Calculated properties

With DFT-r2SCAN, we obtain for Nb3O6N (No. 44) a volume of the unit cell (20 atoms) of 272.4 Å³.

Calculations on half-Heusler CdNaAs with DFT-r2SCAN yield a cell volume of 280.3 Å³ and a number of formula units Z of 4.

Calculations on IrSbTe (No. 198) with PET-MAD-S 1.6 (machine-learned potential) yield a unit cell volume of 270.2 Å³ and a number of atoms in the cell of 12.

With sX-LDA, we obtain for InPd3 (No. 221) a conventional cell volume of 61.68 Å³ and a number of atoms in the cell of 4.

With r2SCAN+rVV10, we obtain for BiY (No. 194) a cell volume V of 128.0 Å³ and a number of atoms in the cell of 4.

Calculations on In6PSb2As3 (C2) with PET-MAD-S 1.6 (machine-learned potential) yield a volume of the conventional unit cell (24 atoms) of 718.8 Å³ and a volume per atom of 29.95 Å³.

Calculations on In3Ni4Si3 (No. 6) with DFT (LDA) yield a volume of the conventional unit cell of 145.1 Å³, a number of atoms in the cell of 10 and a volume per atom of 14.51 Å³.

Calculations on MnRu (Pm-3m) with DFT-r2SCAN yield a unit cell volume of 26.82 Å³ and a number of atoms in the cell of 2.

Calculations on PtCo4Ti3 (No. 166) with DFT-HSE06 yield a unit-cell volume (hexagonal axes) of 299.1 Å³ and a number of atoms in the cell of 24.

Calculations on Cd3N2 (No. 164) with DFT-r2SCAN yield a volume of the unit cell of 76.44 Å³ and a number of atoms in the cell of 5.

Calculations on AgMg3Sb3 (No. 8) with r2SCAN+rVV10 yield a unit cell volume (Z = 22) of 3852 Å³ and a volume per atom of 25.01 Å³.

With vdW-DF2, we obtain for Si4Ge3Sn (P3m1) a cell volume V of 201.0 Å³ and a number of formula units Z of 1.

With MACE-MPA-0 (machine-learned potential), we obtain for Sn7Ge4Si (No. 156) a unit cell volume (12 atoms) of 356.5 Å³ and a volume per atom of 29.71 Å³.

Calculations on BiZnCaH (No. 156) with PET-OMAD-S+D3(BJ) (machine-learned potential) yield a conventional cell volume (Z = 1) of 75.72 Å³.

Calculations on SnIn2Ag2 (No. 8) with PET-OMAD-S (machine-learned potential) yield a cell volume of 215.6 Å³ and a number of atoms in the cell of 10.

Calculations on zinc-blende GaAs (F-43m) with DFT (LDA) yield a cell volume V (8 atoms) of 179.2 Å³ and a volume per atom of 22.40 Å³.

Calculations on PbN2Br2 (C2/m) with r2SCAN+rVV10 yield a conventional cell volume of 309.9 Å³ and a number of atoms in the cell of 10.

With PET-OMAD-S (machine-learned potential), we obtain for Bi6AuPd (No. 148) a unit cell volume (hexagonal axes) of 661.5 Å³ and a number of formula units Z of 3.

Calculations on HfTiN (Pmn21) with PET-OMAD-S (machine-learned potential) yield a volume of the conventional unit cell (6 atoms) of 81.01 Å³ and a volume per atom of 13.50 Å³.

With DFT-PBEsol, we obtain for Sr2CN2F2 (P-3m1) a cell volume V of 115.5 Å³ and a number of formula units Z of 1.

With DFT-r2SCAN, we obtain for Ru3ZrN4 (C2/m) a volume of the unit cell (Z = 2) of 164.2 Å³.

With PET-OMAD-S (machine-learned potential), we obtain for VLa2AsO8 (No. 119) a volume of the unit cell (Z = 2) of 369.8 Å³.

With DFT-PBEsol, we obtain for ZnMgSSe (No. 156) a unit cell volume of 180.0 Å³, a number of atoms in the cell of 8 and a volume per atom of 22.49 Å³.

Calculations on 2H-Au with EAM (force field) yield a cell volume (2 atoms) of 33.67 Å³ and a volume per atom of 16.83 Å³.